Simulation summary

When Mo3W3Cs2Te3Se3 (space group P-6) is calculated with r2SCAN+rVV10, the cell volume is 387.0 Å³, the number of formula units Z is 1 and the volume per atom is 27.64 Å³.